V2MnBC2 in Cmcm | GGA-PBE | mass density: 6.08 g/cm³ | formation energy with respect to competing phases: 14 meV atom⁻¹ | crystal binding energy relative to isolated atoms: 6.60 eV atom⁻¹ | total DOS at the Fermi energy: 0.40 per eV per atom